First-principles data

CaMgZnP2 (space group P2/m)
functional: r²SCAN
unit cell volume: 202.0 Å³
number of atoms in the cell: 10

Sb1 Sc5 Te4 (space group Immm)
functional: r²SCAN
unit cell volume: 509.8 Å³
number of formula units Z: 2

orthorhombic ZnSiN2 (space group Pna21)
functional: revTPSS
unit cell volume: 166.1 Å³
number of atoms in the cell: 16

Cu1 Mg1 Pd1 Si1 (space group F-43m)
functional: GGA-PBEsol
unit cell volume (Z = 4): 219.5 Å³

Cu1 Ir1 Mg1 Sc1 (space group F-43m)
functional: MACE-MPA-0 (machine-learned potential)
unit cell volume: 257.5 Å³
number of formula units Z: 4

Tl2PbBr4 (space group C2/m)
functional: HSE
unit cell volume (14 atoms): 534.1 Å³
volume per atom: 38.15 Å³

As1 Ga2 Sb1 (space group P4/nmm)
functional: r²SCAN
unit cell volume: 175.1 Å³
number of formula units Z: 2
volume per atom: 21.88 Å³

Cu5 Rh7 (space group P3m1)
functional: r²SCAN
unit cell volume: 158.3 Å³
number of atoms in the cell: 12

La1 Na1 S2 (space group R-3m)
functional: r2SCAN+rVV10
unit cell volume (hexagonal axes): 301.2 Å³
number of formula units Z: 3
volume per atom: 25.10 Å³

Ga1 Ni1 Ta1 (space group Cmcm)
functional: GGA-PBEsol
unit cell volume (Z = 4): 167.7 Å³
volume per atom: 13.98 Å³

Ti1 V1 W2 (space group P2/m)
functional: GGA-PBE
unit cell volume (8 atoms): 124.0 Å³

Cu1 Ni1 Si1 Sr1 (space group R3m)
functional: r2SCAN-L
unit cell volume (hexagonal axes): 227.7 Å³
number of atoms in the cell: 12

Ru4 Sb1 Zr3 (space group R-3m)
functional: r²SCAN
unit cell volume (hexagonal axes): 410.2 Å³
number of formula units Z: 3

double perovskite Ca2LaTaO6
functional: r²SCAN
unit cell volume: 279.0 Å³
number of atoms in the cell: 20

Cu1 Li3 (space group Pnma)
functional: r²SCAN
unit cell volume (16 atoms): 271.8 Å³

Li2Al3AsS4 (space group I-4m2)
functional: r²SCAN
unit cell volume (20 atoms): 405.4 Å³

Au1 K1 O2 (space group Pmmm)
functional: r²SCAN
unit cell volume: 63.48 Å³
number of formula units Z: 1

Ni3 Sn1 (space group P6_3/mmc)
functional: r²SCAN
unit cell volume: 100.2 Å³
number of formula units Z: 2
volume per atom: 12.53 Å³

Cr2SiO4 (space group Fddd)
functional: vdW-DF-cx
unit cell volume (Z = 8): 599.2 Å³
volume per atom: 10.70 Å³

HfTiO4 (space group Cm)
functional: GGA-PBE
unit cell volume: 326.6 Å³
number of atoms in the cell: 24

Pb2 Rh1 (space group I4/mcm)
functional: PET-OMAD-S (machine-learned potential)
unit cell volume (12 atoms): 259.7 Å³

Co1 Ge2 Ir1 (space group P2_1)
functional: GGA-PBEsol
unit cell volume (Z = 2): 107.4 Å³

S3 Sb1 Sc1 (space group P2_1/m)
functional: HSE06+D3
unit cell volume (10 atoms): 220.4 Å³

wurtzite MgO
functional: PET-OMat-S+D3(BJ) (machine-learned potential)
unit cell volume: 47.46 Å³
number of formula units Z: 2

K1 O3 W1 (space group Pm-3m)
functional: r2SCAN+D3(BJ)
unit cell volume (Z = 1): 60.00 Å³

Au2 Ga3 Mg3 Rh1 (space group P-62m)
functional: r²SCAN
unit cell volume: 151.9 Å³
number of atoms in the cell: 9

B2 TiPd (space group Pm-3m)
functional: GGA-PBE
unit cell volume: 32.09 Å³
number of formula units Z: 1

Au1 Se1 Tl1 (space group Cmcm)
functional: optB86b-vdW
unit cell volume (12 atoms): 343.0 Å³

La1 Rh1 Ru1 Si2 (space group I-4m2)
functional: r²SCAN
unit cell volume (10 atoms): 177.4 Å³
volume per atom: 17.74 Å³

Mg1 S1 Se1 Zn1 (space group P3m1)
functional: MACE-MPA-0 (machine-learned potential)
unit cell volume: 377.0 Å³
number of formula units Z: 4

Cr1 O4 U1 (space group Pbcn)
functional: r²SCAN
unit cell volume: 292.6 Å³
number of atoms in the cell: 24

Bi1 F1 Te1 (space group P6_3mc)
functional: r²SCAN
unit cell volume (6 atoms): 167.5 Å³